1. CrMoB3 (Amm2), (1,1) superlattice: PBEsol+DMFT electronic heat capacity coefficient 13.660 mJ/(mol K²)
2. Nb2Cr3Al (R-3m): r2SCAN E_hull 142 meV/atom, cohesive energy per atom 4.52 eV per atom, DOS at the Fermi level 0.54 per eV per atom, band-structure Sommerfeld coefficient γ_band 7.56 mJ/(mol K²), calculated density 7.23 g/cm^3
3. PtCu4Au (Immm): r2SCAN E_hull 75 meV/atom, cohesive energy per atom 4.16 eV per atom, DOS at the Fermi level 0.34 per eV per atom, band-structure Sommerfeld coefficient γ_band 4.86 mJ/(mol K²), calculated density 13.46 g/cm^3, formation energy with SOC -0.050 eV per atom
4. TiCo2Si, thin film exposing the (110) face, roughly 8 Å in thickness, outermost Co sites occupied by Rh: PBEsol+DMFT electronic heat capacity coefficient 10.440 mJ/(mol K²)